DFT results

compound; space group; theory; result
FeLi2O4Si; P21/m; r²SCAN+U; "unit cell volume 152.2 Å³; number of atoms in the cell 16; volume per atom 9.510 Å³"
InLa2Rh; Pnma; DFT (r2SCAN); "cell volume 455.7 Å³; number of atoms in the cell 16"
Y10O10Te3SCl2; R3m; r²SCAN+rVV10; "unit-cell volume (hexagonal axes) 1436 Å³; number of atoms in the cell 78"
BaRu2Sn2; I4/mmm; hybrid DFT (HSE06); "volume of the conventional unit cell 239.9 Å³; number of atoms in the cell 10"
HfSi4Ti2Zr; Pm; DFT (r2SCAN); "volume of the unit cell 128.2 Å³; number of atoms in the cell 8"
GeO4Zn2; R-3; DFT (r2SCAN); unit cell volume (hexagonal axes, 126 atoms) 1673 Å³
HfFe5; F-43m; DFT (r2SCAN); unit cell volume (Z = 4) 319.7 Å³
Cl8K2TlU; P2/m; r²SCAN+U; "cell volume V 432.1 Å³; number of formula units Z 1"
Sr2ZrRuO6; P4/mcc; DFT (PBE); "cell volume V 266.7 Å³; number of formula units Z 2; volume per atom 13.33 Å³"
ZnHfO3; R3c; PET-OMat-S (machine-learned potential); "cell volume (hexagonal axes, 30 atoms) 356.1 Å³; volume per atom 11.87 Å³"
CdHg6S4Te6Zn3; Pm; PET-OMat-S+D3(BJ) (machine-learned potential); "cell volume 581.4 Å³; number of formula units Z 1; volume per atom 29.07 Å³"
Cu3NiPt2; P3m1; hybrid DFT (HSE06); "unit cell volume 79.76 Å³; number of formula units Z 1"